Calculated properties

## InPuOTe2 [No. 129]
r2SCAN+rVV10 results
layer thickness between outermost atomic planes: 13.19 Å
strain ε of the layer when freed from the bulk: -0.3 %
bulk layer spacing d: 16.24 Å
closest interlayer contact distance: 3.98 Å

## NiVTe4 [No. 10]
r2SCAN+rVV10 results
layer thickness between outermost atomic planes: 3.24 Å
bulk layer spacing d: 5.82 Å
closest interlayer contact distance: 3.50 Å

## Ba3Au [Cmcm]
r2SCAN+rVV10 results
layer thickness between outermost atomic planes: 4.52 Å
bulk layer spacing d: 7.34 Å
closest interlayer contact distance: 4.51 Å

## BaLaIr [No. 166]
r2SCAN+rVV10 results
layer thickness between outermost atomic planes: 3.10 Å
strain ε of the layer when freed from the bulk: 0.3 %
bulk layer spacing d: 7.04 Å
closest interlayer contact distance: 4.36 Å

## C9H4CoN2O4 [No. 14]
r2SCAN+rVV10 results
layer thickness between outermost atomic planes: 6.41 Å
bulk layer spacing d: 7.46 Å
closest interlayer contact distance: 1.74 Å

## niobium disulfide [No. 186]
r2SCAN+rVV10 results
layer thickness between outermost atomic planes: 3.12 Å
strain ε of the layer when freed from the bulk: 0.0 %
bulk layer spacing d: 6.09 Å
closest interlayer contact distance: 3.51 Å

## copper(I) iodide [No. 156]
r2SCAN+rVV10 results
layer thickness between outermost atomic planes: 3.81 Å
strain ε of the layer when freed from the bulk: 0.0 %
bulk layer spacing d: 7.20 Å
closest interlayer contact distance: 4.13 Å